First-principles data

- tetragonal Zr4PdPt [P4/mcc]: r2SCAN average net Bader charge per Zr atom 0.89 e, average net Bader charge per Pd atom -1.63 e, average net Bader charge per Pt atom -1.95 e
- orthorhombic Nb2MnPt3 [Cmmm]: r2SCAN Nb–Mn nearest-neighbor distance 2.79 angstrom, shortest Pt–Pt distance 2.79 angstrom
- tetragonal BaTiO3, (100) surface, outermost layer a half-occupied layer of TiO2, subsurface BaO: r2SCAN surface energy 1.21 J m⁻²
- TaWMo2Se8 [P-6m2], +1.5% biaxial strain in the (0001) plane: r2SCAN electronic density of states near the Fermi level (within about 0.4 eV) 0.196 states/eV per atom
- orthorhombic BaVF5 [P2_12_12_1]: r2SCAN+U G 23.0 GPa, Young's modulus E 58.0 GPa, Poisson ratio (ν) 0.26, density 4.68 g/cm3, bulk modulus 37.2 GPa, A^U 1.6
- monoclinic LaZnC [C2/m]: r2SCAN average net Bader charge per La atom 1.63 e, average net Bader charge per Zn atom -0.60 e, average net Bader charge per C atom -1.02 e
- orthorhombic KN5 [Cmcm]: HSE06 calculated band gap 7.01 eV
- VCr2C2 [Cmcm]: r2SCAN DOS at EF 0.60 per eV per atom